First-principles data

L12 Au3Cu
functional: EAM (force field)
unit cell volume (4 atoms): 62.84 Å³
volume per atom: 15.71 Å³

Al2LaSi2Y (Imm2, No. 44)
functional: PET-OMat-S (machine-learned potential)
unit cell volume (Z = 2): 260.2 Å³
volume per atom: 21.68 Å³

Nb3Sb4Ta (Fdd2, No. 43)
functional: MACE-MPA-0+D3(BJ) (machine-learned potential)
unit cell volume: 1334 Å³
number of atoms in the cell: 64

ZrO2 (P42/nmc)
functional: r2SCAN meta-GGA
unit cell volume (6 atoms): 67.78 Å³

CoIn5Lu (P4/mmm, No. 123)
functional: r2SCAN meta-GGA
unit cell volume (7 atoms): 150.4 Å³

Ge3V5 (I4/mcm, No. 140)
functional: DFT (PBEsol)
unit cell volume (Z = 4): 428.7 Å³

HfO4Sn (P-4m2, No. 115)
functional: r2SCAN meta-GGA
unit cell volume (Z = 1): 67.02 Å³

HfNb2S6 (P-31m, No. 162)
functional: r²SCAN+D3(BJ)
unit cell volume (9 atoms): 181.3 Å³
volume per atom: 20.14 Å³